rhombohedral RbYS2 (space group R-3m, No. 166), (10-14) surface, S-terminated, with RbY beneath, from the bulk band edges
functional: HSE
conduction band minimum below the vacuum level: 2.00 eV

CsAgMn2I8 (space group R-3)
functional: r2SCAN+U+rVV10
EFG Vzz (Mn): -0.58 ×10²¹ V/m²
EFG asymmetry parameter η at the Mn site: 0.00
absolute value of the nuclear quadrupole coupling constant of manganese: 4.65 MHz
highest nuclear quadrupole resonance frequency of manganese: 1.40 MHz

trigonal HfVMo2N4 (space group P3m1, No. 156), +1% biaxial strain in the (0001) plane, other dimensions held
functional: GGA-PBEsol
strain energy Es: 4.273 meV per atom
half-trace of the in-plane stress tensor (compression negative): 6.959 GPa

trigonal Ba3Ga2SnO8 (space group P-3m1, No. 164)
functional: r²SCAN
remark: has imaginary modes
largest imaginary phonon frequency: -95 1/cm
highest phonon frequency ω_max: 821 1/cm
highest longitudinal-optic mode frequency at the Brillouin zone centre: 821 1/cm

monoclinic RhCo2Ni8 (space group C2/m, No. 12), -2.4% biaxial strain in the (010) plane, other dimensions held
functional: GGA-PBEsol
mean nearest-neighbor separation: 2.380 angstrom
shortest Ni nearest-neighbour distance: 2.360 angstrom
maximum first-shell bond length around nickel: 2.485 angstrom

hexagonal Ti5Si3, single hafnium impurity atom
functional: r²SCAN
remark: it replaces Ti; with a chemical potential of -0.71 eV for the replaced atom
enthalpy of solution from the pure element: -0.81 eV

tetragonal CuInSiS4 (space group I-4, No. 82)
functional: r²SCAN
Kurtz–Perry effective second-harmonic generation coefficient dKP: 37.6 pm/V
largest second-harmonic generation d coefficient for all-parallel polarisations: 51.3 pm/V
Miller's delta: 0.265 pm/V

monoclinic Cs2SnBrCl3I2 (space group Cm, No. 8)
functional: GGA-PBEsol
remark: doubtful
mh* (harmonic average over directions): 0.853 m_0

cubic V6RhAs (space group Pm-3, No. 200)
functional: r²SCAN
V-3d N(EF) per eV per V atom: 1.38
Rh-4d N(EF) per eV per Rh atom: 0.58
As-4s N(EF) per eV per As atom: 0.027
As-4p N(EF) per eV per As atom: 0.19

monoclinic La2N2Se (space group C2/c, No. 15), conduction-band electrons
functional: r2SCAN with spin–orbit coupling
remark: The undoped crystal's own electrons and holes change the coefficient by 10 μV/K or more up to 10¹⁹ per cm³ at 900 K, and the second set's often at heavier doping and lower temperature too. Those values hang on the gap, and on giving electrons and holes the same relaxation time. r2SCAN usually makes a gap too narrow. HSE06 gives these bands a gap of 1.28 eV
thermopower S with 1e+18 carriers/cm³ at 600 K: -634 uV/K
thermopower S with 1e+19 carriers/cm³ at 600 K: -442 uV/K
thermopower S with 1e+20 carriers/cm³ at 600 K: -272 uV/K
thermopower S with 1e+21 carriers/cm³ at 600 K: -137 uV/K

beta-Ga2O3 (space group C2/m, No. 12), aluminum-carbon pair (Al_Ga–C_O)
functional: r²SCAN
remark: Al_Ga–C_O(+4) has rearranged away from the named sites
metastable charge-state transition level (4+/3+) referenced to the VBM: 1.25 eV

orthorhombic Hf2V2CN2 (space group Imm2, No. 44)
functional: GGA-PBEsol
lowest optical-branch frequency at the BZ center (negative for an imaginary mode): 125.5 1/cm

orthorhombic KAs (space group P2_12_12_1, No. 19)
functional: r2SCAN and r2SCAN+rVV10
highest longitudinal-optic (LO) polar mode frequency: 217 1/cm

orthorhombic NaCdSb (space group Pnma, No. 62)
functional: r2SCAN+rVV10
mean vibrational wavenumber of the Na sublattice: 125 1/cm
mean vibrational wavenumber of the Cd sublattice: 88 1/cm
mean vibrational wavenumber of the Sb sublattice: 101 1/cm

trigonal HfZr2S4Se2 (space group P-3m1, No. 164)
functional: TASK
calculated electronic band gap: 1.29 eV

orthorhombic Li4ZnP2 (space group I2_12_12_1, No. 24)
functional: r2SCAN+rVV10
bulk modulus: 52 GPa

BiVO4 (space group C2/m), on the lattice of InVO4
functional: GGA-PBEsol
lowest optical-branch frequency at the BZ center (negative for an imaginary mode): -93.90 1/cm

cubic Y2GaAl (space group Fm-3m, No. 225)
functional: r²SCAN
R at λ = 450 nm: 63 %
R at λ = 550 nm: 61 %
R at λ = 633 nm: 62 %
R at λ = 650 nm: 62 %

LaV0.5Co0.5O3 (space group Pnma, No. 62), random substitutional alloy
functional: r2SCAN+U
mixing enthalpy: -69.9 meV per atom
ΔH_mix/[x(1 − x)]: -1.397 eV per shared site
net spin magnetization: 0.00 Bohr magnetons per atom
density ρ: 6.60 g/cm³
volume expansion relative to Vegard's rule: 1.1 %

monoclinic Mg2Pt3O8 (space group C2/m, No. 12), substitutional dysprosium impurity at the platinum site, site 4h at 0 0.25 0.5
functional: HSE
remark: further charges may be stable; 4f levels left out
charge-state transition level (0/−) referenced to the VBM: 0.48 eV
charge-state transition level (0/−) under the CBM: 2.56 eV

rhombohedral CaIn2As2 (space group R-3m, No. 166), conduction-band electrons
functional: HSE06 with spin–orbit coupling
maximum PF/τ at 300 K with a Seebeck coefficient of at least 100 μV/K in magnitude: 1.2 ×10¹⁰ W/(m K² s)
maximum PF/τ at 600 K with a Seebeck coefficient of at least 100 μV/K in magnitude: 17 ×10¹⁰ W/(m K² s)

monoclinic Sc2(TeO3)3 (space group P2_1/c, No. 14)
functional: r²SCAN
Sc 3d orbital occupancy per atom: 1.1
scandium 3d band centre (filled states only, valence band top at zero): -3.01 eV
Te 5s orbital occupancy per atom: 1.3
tellurium 5s band centre (filled states only, valence band top at zero): -7.81 eV
Te 5p orbital occupancy per atom: 1.9
tellurium 5p band centre (filled states only, valence band top at zero): -4.06 eV

orthorhombic Ti4ZnN2 (space group Cmcm, No. 63)
functional: r²SCAN
ρλ along the worst axis: 46.2 ×10⁻¹⁶ Ω m²

monoclinic La2NpZrN4 (space group P2/m, No. 10)
functional: r²SCAN
magnetic moment per atom: 0.00 Bohr magnetons per atom

hexagonal Au2CdBi (space group P-6m2, No. 187)
functional: r²SCAN
density ρ: 12.59 g/cm³
formation energy with respect to competing phases: 27 meV per atom
E_coh per atom: 2.66 eV/atom
DOS at the Fermi level: 0.30 per eV per atom

orthorhombic Sr2Au2AsPO8 (space group Amm2, No. 38)
functional: r2SCAN+D3(BJ)
formation energy from the elements: -1.94 eV/atom

trigonal KPbScCl6 (space group P-31c, No. 163)
functional: r2SCAN+rVV10
Cl 3p orbital occupancy per atom: 5.5
chlorine 3p band centre (filled states only, valence band top at zero): -1.65 eV

monoclinic Sr3BiMnFeSb2O12 (space group Cc, No. 9), (001) surface
functional: r²SCAN
remark: may be polar
E_surf: 0.94 J m-2

monoclinic Na2Mn(SO4)2 (space group C2/c, No. 15), (11-1) surface, terminated by half a layer of O, with MnO3 beneath, from the bulk band edges
functional: r2SCAN+U
E_vac − E_VBM: 7.08 eV

cubic HfVW2 (space group F-43m, No. 216), on the lattice of NbVW2
functional: r²SCAN
mean nearest-neighbor separation: 2.732 angstrom
average nearest-neighbor distance at the 8-coordinate Hf site: 2.732 angstrom

CuAu-ordered Ga2PAs (space group P-4m2, No. 115)
functional: r²SCAN
volume: 21.5 Å³/atom

monolayer LaOBr stacked on monolayer HfSe3
functional: r2SCAN+rVV10 with HSE06 band edges
conduction band lineup (LaOBr measured from HfSe3): 2.26 eV